Computed values

When Ag4 Al7 Ba3 [#12] is calculated with r2SCAN, the unit cell volume (Z = 2) is 691.0 Å³.